Within r2SCAN+rVV10 with HSE06 band edges, substitutional Ca on the La site in Bi<sub>3</sub>LaMg<sub>3</sub> (R-3, rhombohedral) (at the allowed chemical potentials that minimize its formation energy) is found to have a formation energy with Fermi level at valence band top (charge 0) of 0.63 eV and a formation energy with Fermi level at valence band top (charge -1) of 0.64 eV.
Within r2SCAN+rVV10, I<sub>2</sub>OSr<sub>2</sub> (Ibam, orthorhombic) is found to have a rms displacement along one axis at 0 K (Sr) of 0.047 Å, a rms displacement along one axis at 0 K (O) of 0.062 Å and a rms displacement along one axis at 0 K (I) of 0.048 Å.
HfO<sub>12</sub>P<sub>3</sub>V (R3c, rhombohedral) was studied in r²SCAN, where its electrons per atom (filled shells, Hf 5d) equals 1.7, its band centre from the valence band top (filled shells, Hf 5d) equals -4.06 eV, its electrons per atom (filled shells, V 3d) equals 2.9, its band centre from the valence band top (filled shells, V 3d) equals -4.23 eV, its electrons per atom (filled shells, P 3p) equals 1.0 and its band centre from the valence band top (filled shells, P 3p) equals -5.17 eV.
Within r²SCAN, MoNiTi<sub>2</sub> (P4/mmm, tetragonal) is found to have a unscreened plasma energy of free electrons of 4.61 eV, a least unscreened plasma energy over polarisations of 4.02 eV, a lowest plasmon of 12.04 eV, a sunlight absorbed by an opaque piece of 37 %, a daylight through a 10 nm film of 15 % and a width of hyperbolic range of 0.00 eV.
Within GGA-PBEsol, Ge<sub>4</sub>NbTi<sub>4</sub>Zr<sub>3</sub> (Amm2, orthorhombic) is found to have an energy of formation of -0.75 eV per atom.
Li2BaSiSe4 (I-42m) was studied in r2SCAN+rVV10, where its volume equals 24.8 Å³ per atom.
Cd<sub>2</sub>Na<sub>3</sub>O<sub>6</sub>Rh (C2/m, monoclinic) was studied in r²SCAN, where its nearest neighbours (Rh–O) equals 1.97 Å, its nearest neighbours (Cd–O) equals 2.29 Å and its nearest neighbours (Na–O) equals 2.32 Å.
Within r²SCAN, Bi<sub>2</sub>CaRh<sub>2</sub> (P2<sub>1</sub>/m, monoclinic) is found to have a plasma frequency of 3.49 eV, a rms Fermi velocity of 4.26 ×10⁵ m/s, a resistivity times mean free path of 18.5 ×10⁻¹⁶ Ω m², a lowest plasma frequency of 2.22 eV, a highest plasma frequency of 4.26 eV and a resistivity times mean free path along best axis of 13.0 ×10⁻¹⁶ Ω m².
Ta5Ga2C3 (R-3m) was studied in optB86b-vdW (remark: doubtful: it includes the strain energy of another functional's geometry), where its energy of formation equals -0.60 eV per atom.
MgV2O2F6 (C2) was studied in r2SCAN+U, where its mean electron mass equals 5.70 electron masses.
Within DFT-LDA, BiCsF<sub>6</sub>Hg (P312, trigonal) (remark: doubtful) is found to have a hole mass (harmonic mean over directions) of 5.174 m_e.
Within PBEsol+DMFT, ZrNb2ReS8 (P3m1) is found to have a largest lasting moment of a d shell in the paramagnet of 0.276 μB, a largest instantaneous moment of a d shell of 1.698 μB and a mass enhancement of the quasiparticles of 1.150.
Within r2SCAN+D4, rock-salt barium oxide (biaxial ε<sub>∥</sub> = +1.2%, (001) plane) is found to have a volume of 21.5 Å³ per atom.
Within r2SCAN+rVV10, Mo2SeS3 (P3m1) is found to have a rms displacement at 298 K (Mo, c) of 0.076 Å, a rms displacement at 298 K (Mo, perpendicular to c) of 0.058 Å, a rms displacement at 298 K (Se, c) of 0.080 Å, a rms displacement at 298 K (Se, perpendicular to c) of 0.070 Å, a rms displacement at 298 K (S, c) of 0.080 Å and a rms displacement at 298 K (S, perpendicular to c) of 0.073 Å.
Within r2SCAN+rVV10, a cubic Co<sub>2</sub>FeGa (100)/tetragonal Gd<sub>2</sub>BiO<sub>2</sub> (001) junction is found to have a work of separation of 2.86 J/m², a shortest distance across of 2.61 Å and a contact potential of -1.07 eV.
the HfMgPt<sub>2</sub>Sr(100) surface (I-4m2, tetragonal) (thickness t = 6.5 Å) was studied in r2SCAN+SOC, where its computed band gap equals 0.00 eV.
Within r²SCAN, BeSiAsP (Cc) (at 300 K) is found to have a lattice thermal conductivity (a) of 75 W/(m K), a lattice thermal conductivity (b) of 75 W/(m K) and a lattice thermal conductivity (c) of 80 W/(m K).
C<sub>13</sub>H<sub>18</sub>N<sub>2</sub>OS (Cc, monoclinic) was studied in r2SCAN+rVV10, where its bulk modulus equals 12 GPa.
Within GGA-PBEsol, PtCo3Al4 (P4/mmm) (+1.5% uniaxial strain along [110]) is found to have a density of states within about 0.2 eV of the Fermi level of 0.385 states/eV per atom, an energy relative to the unstrained cell of 2.201 meV/atom and a uniaxial stress, positive in tension of 3.766 GPa.
amorphous Lu48Zr45Ta7 oxide was studied in r2SCAN+rVV10 (remark: a learned potential made the glass), where its mean Born charge (Lu) equals 3.73 e, its mean Born charge (O) equals -2.47 e, its mean Born charge (Ta) equals 5.73 e and its mean Born charge (Zr) equals 4.97 e.
Substitutional Bi on the Si site in amorphous Si<sub>42.86</sub>N<sub>57.14</sub> (arithmetic mean over sites) was studied in HSE (remark: this method missed its lab check in oxides; a learned potential made the glass; only 2 of 6 sites gave a value), where its vertical level above valence band (charge -2 to -1) equals 2.28 eV and its vertical level below conduction band (charge -2 to -1) equals 1.99 eV.
Within HSE06 + spin-orbit coupling, the interface of InAlP (In content 25%) with InAlP (In content 37.5%) grown on GaP<sub>0.75</sub>Sb<sub>0.25</sub>(001) is found to have an electron barrier from the first layer into the second of 0.106 eV, a hole barrier from the first layer into the second of -0.049 eV, a computed first layer's gap of 2.137 eV and a computed second layer's gap of 2.194 eV.
Within HSE, Sc2AsN (P4/mmm) is found to have a computed band gap of 0.00 eV.
K<sub>3</sub>Sb<sub>2</sub>Se<sub>6</sub>Y (C2/m, monoclinic) was studied in r2SCAN+rVV10, where its electrons per atom (filled shells, Se 4p) equals 4.8 and its band centre from the valence band top (filled shells, Se 4p) equals -2.06 eV.
C<sub>12</sub>H<sub>8</sub>CuN<sub>4</sub>O<sub>2</sub> (P-1, triclinic) was studied in r2SCAN+rVV10, where its mean electron mass equals 33.00 electron masses.
Al<sub>2</sub>MoO<sub>9</sub>Sr<sub>3</sub> (P-3m1, trigonal) (T = 600 K) was studied in r²SCAN, where its lattice thermal conductivity within one 100 nm grain (a) equals 4.0 W/(m K), its lattice thermal conductivity within one 100 nm grain (b) equals 4.0 W/(m K) and its lattice thermal conductivity within one 100 nm grain (c) equals 3.9 W/(m K).
Within r²SCAN, AuCu<sub>15</sub>Pt<sub>4</sub> (P4/mmm, tetragonal) is found to have a states at Fermi level with spin-orbit coupling of 0.34 per eV per atom.
NSiZr<sub>2</sub> (P6<sub>3</sub>/mmc, hexagonal) was studied in PBEsol with the coupling to phonons, where its Sommerfeld coefficient γ equals 5.96 mJ/(mol K²).
CCa<sub>2</sub>O<sub>4</sub> (Pnma, orthorhombic) (constrained to the Ca<sub>2</sub>SiO<sub>4</sub> lattice) was studied in GGA-PBEsol, where its lowest optical phonon at the zone centre (negative if imaginary) equals 51.90 cm⁻¹, its mean electronic relative permittivity equals 3.128 and its long-wavelength refractive index (mean over directions) equals 1.769.
LiMnAs2O7 (P1) was studied in r2SCAN+U, where its net moment equals 0.00 μB per atom.
Bi<sub>2</sub>Pt<sub>3</sub>Sb (Cmcm, orthorhombic) was studied in r²SCAN, where its field gradient Vzz (Bi) equals -4.20 ×10²¹ V/m², its quadrupole coupling size (Bi) equals 42.8 MHz and its highest NQR line (Bi) equals 7.13 MHz.
Within r²SCAN, GaSc<sub>4</sub>Te (Pnma, orthorhombic) is found to have a states at the Fermi level of 0.62 per eV per atom.